DFT results

rev-vdW-DF2 predicts that Rb$_{3}$I (Pm$\bar{3}$m, no. 221) has a conventional cell volume of 380.9 Å³, a number of atoms in the cell of 4 and a volume per atom of 95.23 Å³. WC predicts that B3 TiC has a conventional cell volume (Z = 4) of 103.3 Å³. rSCAN predicts that Ga$_{2}$S$_{2}$Se (Cc, no. 9) has a conventional cell volume (20 atoms) of 465.4 Å³ and a volume per atom of 23.27 Å³. rigid-ion Morse (force field) predicts that MgZnO2 (P3m1) has a conventional cell volume of 142.1 Å³ and a number of atoms in the cell of 12. r2SCAN predicts that Bi$_{2}$Ir$_{2}$SeS (P2$_{1}$, no. 4) has a conventional cell volume (12 atoms) of 246.3 Å³. HSE06 gives AlAuPd$_{2}$ (P4/mmm, no. 123) a conventional cell volume of 60.58 Å³, a number of formula units Z of 1 and a volume per atom of 15.14 Å³. vdW-DF-cx predicts that Pb$_{4}$Au$_{3}$Ba$_{2}$As (P$\bar{4}$m2, no. 115) has a conventional cell volume of 282.4 Å³ and a number of formula units Z of 1. PBEsol predicts that Ti$_{2}$HfScO$_{4}$ (P2/m, no. 10) has a conventional cell volume (8 atoms) of 81.92 Å³ and a volume per atom of 10.24 Å³. r2SCAN gives Zn$_{4}$CdO$_{5}$ (P3m1, no. 156) a conventional cell volume of 252.8 Å³, a number of formula units Z of 2 and a volume per atom of 12.64 Å³. PBEsol gives Mg$_{3}$S$_{2}$Se (P3m1, no. 156) a conventional cell volume of 142.1 Å³ and a number of formula units Z of 1. r2SCAN predicts that MnCrVGe (F$\bar{4}$3m, no. 216) (remark: doubtful) has a conventional cell volume of 197.8 Å³ and a number of formula units Z of 4. PBEsol predicts that AlW$_{2}$Nb (Immm, no. 71) has a conventional cell volume of 126.3 Å³ and a number of formula units Z of 2. r2SCAN+rVV10 predicts that KNaH$_{4}$N$_{6}$O$_{18}$ (P1, no. 1) has a conventional cell volume of 339.9 Å³ and a number of formula units Z of 1. SevenNet-0 (machine-learned potential) predicts that CoMn$_{5}$ (Amm2, no. 38) has a conventional cell volume of 130.5 Å³ and a number of formula units Z of 2. r2SCAN gives Sn$_{2}$InLa$_{2}$ (Immm, no. 71) a conventional cell volume of 605.4 Å³ and a number of formula units Z of 4. r2SCAN+rVV10 predicts that RhNaBr$_{4}$ (C2/m, no. 12) has a conventional cell volume (12 atoms) of 309.8 Å³.